DFT results

monoclinic Hg2ZnTe3 (Cc, No. 9) was studied in DFT (r2SCAN), where its unit-cell volume (Z = 4) equals 790.6 Å³ and its volume per atom equals 32.94 Å³.

Cd2WS4Cl2 (C222) was studied in r²SCAN+rVV10, where its cell volume V equals 486.4 Å³, its number of formula units Z equals 2 and its volume per atom equals 27.02 Å³.

Within r²SCAN+SOC, orthorhombic ZrTa3Zn2 (Fmm2, No. 42) is found to have a unit cell volume of 413.5 Å³, a number of atoms in the cell of 24 and a volume per atom of 17.23 Å³.

ScAlN2 (R-3m) was studied in AM05, where its volume of the unit cell (hexagonal axes) equals 233.9 Å³ and its number of formula units Z equals 6.

Within DFT (r2SCAN), orthorhombic Ba(BF4)2 (Fddd, No. 70) is found to have a volume of the conventional unit cell (Z = 8) of 1241 Å³ and a volume per atom of 14.10 Å³.

hexagonal YbZnSn (P63mc, No. 186) was studied in DFT (r2SCAN), where its unit-cell volume (Z = 2) equals 136.5 Å³.

Within r²SCAN+U, monoclinic SrCoF5 (C2/c, No. 15) is found to have a cell volume of 442.4 Å³ and a number of atoms in the cell of 28.

ScTiCo (P4/nmm) was studied in DFT (r2SCAN), where its volume of the unit cell equals 102.1 Å³, its number of atoms in the cell equals 6 and its volume per atom equals 17.01 Å³.

orthorhombic ZrNb2Mn (Immm, No. 71) was studied in DFT-LDA, where its conventional cell volume equals 130.9 Å³ and its number of formula units Z equals 2.

cubic LiAu2Sn (Fm-3m, No. 225) was studied in DFT (r2SCAN), where its cell volume equals 289.5 Å³ and its number of atoms in the cell equals 16.

Ti6Ge2N9 (R-3m) was studied in DFT (r2SCAN), where its cell volume V (hexagonal axes, 51 atoms) equals 525.3 Å³.

NiAl2 (Fm-3m) was studied in SOGGA, where its unit cell volume equals 177.8 Å³ and its number of atoms in the cell equals 12.

Within HSE06+D3, triclinic V2O5 (P-1, No. 2) is found to have a unit-cell volume (7 atoms) of 96.75 Å³.

monoclinic KDy2CuO4 (P2/m, No. 10) was studied in r²SCAN+U, where its unit-cell volume (Z = 1) equals 125.5 Å³.

orthorhombic KCoO2 (Cmme, No. 67) was studied in DFT (PBEsol), where its conventional cell volume (Z = 4) equals 222.0 Å³.

Within DFT (r2SCAN), η-MgZn2 (P63/mmc, No. 194) is found to have a unit-cell volume of 192.1 Å³ and a number of atoms in the cell of 12.

Within DFT (r2SCAN), orthorhombic La2GaSi2 (Immm, No. 71) is found to have a unit-cell volume of 237.2 Å³ and a number of atoms in the cell of 10.

Within DFT (r2SCAN), triclinic Ni5(PO4)4 (P-1, No. 2) is found to have a unit cell volume (25 atoms) of 262.5 Å³.

tetragonal La2InO2 (I4/mmm, No. 139) was studied in HSEsol+SOC, where its conventional cell volume equals 238.3 Å³, its number of formula units Z equals 2 and its volume per atom equals 23.83 Å³.

Within PET-OMat-S (machine-learned potential), hexagonal MnCuGa (P63/mmc, No. 194) is found to have a cell volume V (Z = 2) of 80.58 Å³ and a volume per atom of 13.43 Å³.

Within PET-OMat-S (machine-learned potential), rhombohedral TaNbCN (R3m, No. 160) is found to have a volume of the unit cell (hexagonal axes, 12 atoms) of 134.8 Å³ and a volume per atom of 11.23 Å³.

Ti2O3 (Immm) was studied in DFT (r2SCAN), where its volume of the conventional unit cell equals 105.1 Å³ and its number of atoms in the cell equals 10.

cubic Hf2TcIr (Fm-3m, No. 225) was studied in DFT (r2SCAN), where its unit cell volume equals 274.4 Å³ and its number of atoms in the cell equals 16.

Within PET-OMAD-S (machine-learned potential), monoclinic Ta3NbCN3 (Cm, No. 8) is found to have a volume of the unit cell of 210.2 Å³ and a number of formula units Z of 2.